Calculated properties

Crystal; Space group; Case; Method; Remark; Electron work function [eV]
Th2CAs; P63/mmc; (10-11) surface; r²SCAN+rVV10; -; 3.58
FeGaMn2; Fm-3m, No. 225; (110)-oriented surface, slab thickness = 4.1 Å; HSE; doubtful; 4.20
H4LiPd3; Cccm, No. 66; (101)-oriented surface; r²SCAN; -; 4.90
BaLi2Pt3; P6/mmm, No. 191; (10-11)-oriented surface; r²SCAN; -; 2.95
SrLa4Ag5; -; (110) film, about 8 Å thick, with Zn for the outermost Ag; GGA-PBEsol; -; 3.01
BaS2SeTi; C2221, No. 20; (130)-oriented surface, terminated by Se (out of SeS) over S (out of SeS) and Ba2Ti2S2; r²SCAN; -; 5.07
CuGa4PdSr2; Amm2, No. 38; (100)-oriented surface, terminated by Ga over SrCu; r²SCAN; -; 3.73
AlCo2; P-3m1, No. 164; (01-12)-oriented surface; r²SCAN; -; 4.86